{"compound": "Sn3Ge3Se2S2Te2", "space_group": "Cm", "method": "PET-OMAD-S (machine-learned potential)", "formation energy [eV per atom]": -0.28}
{"compound": "SrReF6", "space_group": "R-3m", "method": "SevenNet-0 (machine-learned potential)", "formation energy [eV per atom]": -2.68}
{"compound": "Ra2MnPaO6", "space_group": "I4/mmm", "method": "r2SCAN+U", "formation energy [eV per atom]": -3.19}
{"compound": "Sc2ZnGa8", "space_group": "P4/mmm", "method": "r2SCAN", "formation energy [eV per atom]": -0.31}
{"compound": "HfPt7", "space_group": "Fm-3m", "method": "r2SCAN", "formation energy [eV per atom]": -0.55}
{"compound": "BaRhCu2", "space_group": "R-3m", "method": "PBEsol", "formation energy [eV per atom]": -0.05}
{"compound": "Mo3TiC2Sn2", "space_group": "P3m1", "method": "optB88-vdW", "remark": "doubtful: it includes the strain energy of another functional's geometry", "formation energy [eV per atom]": -0.22}
{"compound": "Cu3CdCl8", "space_group": "C2/m", "method": "r2SCAN+U+rVV10", "formation energy [eV per atom]": -0.87}
{"compound": "AuGa5Te8", "space_group": "C2", "method": "r2SCAN+rVV10", "formation energy [eV per atom]": -0.34}
{"compound": "CsCuF5", "space_group": "Immm", "method": "PET-MAD-S 1.6 (machine-learned potential)", "formation energy [eV per atom]": -1.91}
{"compound": "Mn4InGaC2", "space_group": "P-6m2", "method": "r2SCAN", "formation energy [eV per atom]": -0.11}
{"compound": "stannite CuZn2GaSe4", "space_group": "I-42m", "method": "HSE06", "formation energy [eV per atom]": -0.75}